Simulation summary

optPBE-vdW predicts that CrCoPt2 [I4/mmm] (remark: not the ground state) has a conventional cell volume (8 atoms) of 110.5 Å³. GAM gives Ti3TaTl2C2 [P3m1] a conventional cell volume of 124.6 Å³ and a number of atoms in the cell of 8. PET-MAD-S 1.6+D3(BJ) (machine-learned potential) predicts that Zn6SSe2Te3 [Aem2] has a conventional cell volume (Z = 4) of 1176 Å³. DFT-PBE predicts that PbSi3C2Ge2 [P3m1] has a conventional cell volume (Z = 1) of 133.4 Å³. DFT-PBE gives tetragonal CsAuI3 [I4/mmm] a conventional cell volume (Z = 4) of 897.2 Å³. DFT-PBEsol predicts that AuAg2Sb3 [Fmm2] has a conventional cell volume (24 atoms) of 522.6 Å³. DFT-HSE06 gives KTl3F6 [R-3] a conventional cell volume (hexagonal axes, 30 atoms) of 608.4 Å³ and a volume per atom of 20.28 Å³. PET-OMat-S (machine-learned potential) predicts that Sr2Ag2Ge [C2/c] has a conventional cell volume (20 atoms) of 533.9 Å³ and a volume per atom of 26.70 Å³. MACE-MPA-0 (machine-learned potential) gives CoRh4Al5 [P4/m] a conventional cell volume (Z = 1) of 131.8 Å³. DFT-HSE06 gives Hg2Zn3Se2Te3 [R3m] a conventional cell volume (hexagonal axes) of 872.0 Å³ and a number of formula units Z of 3. DFT-r2SCAN predicts that Pb2MgCrO6 [I4/m] has a conventional cell volume (20 atoms) of 233.3 Å³. DFT-PBE gives rock-salt AgBr [Fm-3m] a conventional cell volume of 199.0 Å³ and a number of formula units Z of 4. DFT-PBEsol predicts that Cs2Ag2NiPdSe4 [Pmm2] has a conventional cell volume (Z = 1) of 271.0 Å³ and a volume per atom of 27.10 Å³. DFT-PBEsol gives TaCoNi2 [Pmmn] a conventional cell volume of 94.08 Å³, a number of atoms in the cell of 8 and a volume per atom of 11.76 Å³. DFT-r2SCAN gives Ba2Ni5Si4 [C2/m] a conventional cell volume (Z = 2) of 402.2 Å³. r2SCAN+rVV10 gives LaNCl [C2/m] a conventional cell volume (Z = 4) of 241.3 Å³ and a volume per atom of 20.11 Å³.